crystal	space group	case	method	remark	result
AlWO4	C2/m	-	AMSET without the carriers' screening of phonons (r2SCAN's bands fitted to HSE06's, with spin-orbit coupling)	-	electron mobility at 900 K (AMSET) 1 cm²/(V s); AMSET-calculated power factor (PF) at 900 K, maximised over electron concentration 2.7 μW/(cm K²); AMSET thermopower at n = 10¹⁹ cm⁻³ and T = 900 K -580 μV/K; ZT at optimal n-type doping (T = 900 K, assumed κL) 0.23; AMSET electron mobility along the second-best axis at 900 K 0.0 cm²/(V s); polar optical phonon scattering rate of electrons in the pure crystal at 900 K 723.5 per ps
P63/mmc Ho(10-10) on I4mm Pb2ZrTiO6(110) [perovskite (100)]	-	-	r2SCAN+rVV10	-	shortest nearest-neighbor distance across the interface 2.16 Å; potential step due to the interface dipole 0.52 eV
a-Ti₀.₆Ba₀.₄O₁.₆/4H-SiC insulator-semiconductor interface	-	-	r²SCAN	a learned potential made the glass	dielectric layer mass density 4.185 g/cm³; high-frequency dielectric constant of the insulator 3.694
Cu₂ZrSeS₂	C2/m	-	r²SCAN	-	mean Bader charge on copper atoms 0.41 e; mean Bader charge on zirconium atoms 2.04 e; mean Bader charge on selenium atoms -0.71 e; mean Bader charge on sulfur atoms -1.07 e
KScGeSe₃	P2₁/m	-	r2SCAN+rVV10	-	electron effective mass mn* (density of states) 0.90 mₑ; effective density of states for electrons at T = 300 K 2.1e+19 cm^-3; energy separation to the next conduction band 0.15 eV; hole effective mass mh* 1.0 mₑ; effective hole mass for density of states calculations 2.6 mₑ; effective density of states for holes at T = 300 K 1e+20 cm^-3
iron(III) niobate (FeNbO₄)	Pnc2	-	r2SCAN+U	-	bulk elastic modulus 192 GPa
K₃YAc₂O₆	C2/m	-	r²SCAN	-	Ac 5f orbital occupancy per atom 0.5; actinium 5f band centre (filled states only, valence band top at zero) -0.99 eV; O 2p orbital occupancy per atom 5.0; oxygen 2p band centre (filled states only, valence band top at zero) -1.04 eV
Zn₂SnPbSb₄	I-4	at 3 GPa	PBEsol	-	lowest zone-center optical phonon frequency (negative if imaginary) 27.76 cm^-1
Al₃TeSeS	P-1	-	HSEsol	-	total magnetic moment per atom 0.00 Bohr magnetons per atom
Bi2Te2O5(TeO3)2	P21/c	-	r²SCAN	-	bulk elastic modulus 40 GPa
RbCr₃F₉	P6/mmm	-	HSE06	-	calculated bandgap 0.00 eV
Sr₂CaBi₂	P-3m1	at 600 K	r2SCAN+rVV10	-	a-axis lattice thermal conductivity 0.67 W/mK; b-axis lattice thermal conductivity 0.67 W/mK; phonon thermal conductivity parallel to c 0.76 W/mK
CuAl₅Se₈	C2	-	r²SCAN	signs depend on the cell's orientation	lattice contribution to the linear electro-optic coefficient r12 -0.26 pm/V; lattice contribution to the linear electro-optic coefficient r61 -0.22 pm/V; lattice contribution to the linear electro-optic coefficient r32 0.26 pm/V; lattice contribution to the linear electro-optic coefficient r43 0.26 pm/V; lattice contribution to the linear electro-optic coefficient r22 -0.11 pm/V; lattice contribution to the linear electro-optic coefficient r52 0.03 pm/V
La₆PdAg	I4/mmm	-	r²SCAN	-	total magnetic moment per atom 0.00 Bohr magnetons per atom
Fe4RuSi5	R-3m	(10-14) surface, no spin	PBEsol	-	surface energy 2.36 J/m^2
Fe₇GaAl₄	P-3m1	-	r²SCAN	-	magnetisation μ0M 1.29 T